Ca6ZrS8 (Fm-3m), holes; HSE06 + SOC; S at carrier concentration 1e+18 cm⁻³ and T = 600 K 680 μV K⁻¹; S at carrier concentration 1e+19 cm⁻³ and T = 600 K 482 μV K⁻¹; S at carrier concentration 1e+20 cm⁻³ and T = 600 K 290 μV K⁻¹; S at carrier concentration 1e+21 cm⁻³ and T = 600 K 129 μV K⁻¹